First-principles data

At the DFT-PBEsol level, YAuSiH (P3m1) shows a total magnetic moment per formula unit of 0.00 μB.
According to r²SCAN+rVV10, Au2SbI (P-3m1) has a magnetic moment per formula unit of 0.00 μB.
According to DFT-PBE, CrVO4 (Cmmm) has a total magnetic moment of 2.99 μB/formula unit.
According to r²SCAN+rVV10, LiMoN2 (R3m) (remark: the magnetic order is undecided) has a total spin moment per formula unit of 0.29 μB.
At the DFT (r2SCAN) level, Ba4RuH10 (Cmmm) shows a magnetic moment of 0.00 μB/formula unit.
According to r²SCAN+U, Ba3MnPu2O9 (P-3m1) has a net magnetic moment of 0.00 μB per formula unit.
According to DFT-PBE, Rh3Co2Ru7 (P-62m) (remark: another spin order may be lower) has a net magnetic moment of 1.05 μB per formula unit.
At the hybrid DFT (HSE06) level, potassium sulfate (P63mc) shows a total spin moment of 0.00 μB/formula unit.
According to HSE03, β-manganese pyrovanadate has a total spin moment of 10.00 μB per formula unit.
At the r²SCAN+rVV10 level, RbAcTe2 (Fm-3m) shows a magnetic moment of 0.00 μB/formula unit.
At the DFT (r2SCAN) level, La3Ni (Pnma) (remark: the magnetic order is undecided) shows a total magnetic moment of 0.37 μB per formula unit.
According to r²SCAN+rVV10, CsAuThTe3 (Cmcm) has a magnetic moment of 0.00 μB per formula unit.